monoclinic SrAl4O7(100) covered by zircon-type NbBO4(110); r²SCAN+rVV10; work of separation: 1.21 J/m²; shortest distance across: 1.74 Å; interface dipole: 1.44 eV
C32H24Br4N8O10Zn (P-1); r²SCAN+rVV10; field gradient Vzz (Zn): -3.12 ×10²¹ V/m²; field gradient's asymmetry (Zn): 0.95; quadrupole coupling size (Zn): 9.21 MHz; highest NQR line (Zn): 2.46 MHz
MgCd3O4 (P-43m); r2SCAN meta-GGA; energy above hull: 110 meV/atom; cohesive energy: 3.61 eV/atom; density: 5.87 g/cm³
ZrTi2Ni2Pd2As4 (Pm); HSE06 + spin-orbit coupling; undoped Seebeck coefficient (best conducting, 300 K): 1 μV/K; undoped Seebeck coefficient (best conducting, 600 K): 19 μV/K; undoped Seebeck coefficient (best conducting, 900 K): 32 μV/K; undoped Seebeck coefficient (second, 300 K): -13 μV/K; undoped Seebeck coefficient (second, 600 K): -32 μV/K; undoped Seebeck coefficient (second, 900 K): -41 μV/K
LiNbAs2O7 (P1); HSE06 hybrid DFT; computed band gap: 4.3 eV
I4/mmm Rb2CaH4(001) on Pm-3m BaSnO3(100); r²SCAN+rVV10; work of separation: 1.31 J/m²; shortest distance across: 1.82 Å; interface dipole: -2.54 eV
Sr4Sn4O11 (P1); r²SCAN shifted to the HSE06 gap; refractive index at long wavelengths: 2.17; electronic permittivity: 4.73; refractive index at 589 nm: 2.74; birefringence at long wavelengths: 0.140; birefringence at 589 nm: 1.067; onset of direct absorption at 1 per μm: 2.11 eV
glassy Ge19S32Se49; r²SCAN+rVV10 (remark: a learned potential made the glass; this method failed its lab check; its conductivities tend to be low); Allen-Feldman thermal conductivity (600 K): 0.129 W/(m K)
YZn5 (P6/mmm), (10-11) surface, ending in half a plane of Zn over Zn and YZn2; r2SCAN meta-GGA; tensile surface stress averaged over directions: 1.4 N/m
HfZrBr8 (P2); optB88-vdW; volume: 32 Å³ per atom
Nb3Au (Pm-3n); TM; density of states within about 0.2 eV of the Fermi level: 1.477 states/eV per atom
BaBiO2Cl (Cmcm), (101) surface, O-terminated, with BaBiCl beneath, from the bulk band edges; r2SCAN meta-GGA; surface ionization energy: 5.1 eV
Ba3GaS4Br (Pnma); r²SCAN+rVV10; rms displacement along one axis at 0 K (Ba): 0.042 Å; rms displacement along one axis at 0 K (Ga): 0.042 Å; rms displacement along one axis at 0 K (S): 0.059 Å; rms displacement along one axis at 0 K (Br): 0.050 Å
MgIrF6 (R-3); r2SCAN meta-GGA; vibrational free energy (50 K): 56 meV/atom; vibrational free energy (100 K): 54 meV/atom; vibrational free energy (200 K): 43 meV/atom; vibrational free energy (298 K): 23 meV/atom; vibrational free energy (600 K): -74 meV/atom; vibrational free energy (1000 K): -261 meV/atom
NbMo2 (Fmmm); r2SCAN meta-GGA; unscreened plasma energy of free electrons: 7.87 eV; least unscreened plasma energy over polarisations: 7.61 eV; lowest plasmon: 11.12 eV; plasmonic quality −ε1/ε2 at 633 nm: 0.12; sunlight absorbed by an opaque piece: 32 %; daylight through a 10 nm film: 14 %
Cd3Mn5Cl16 (Cm); r²SCAN+U; magnetisation: 0.10 T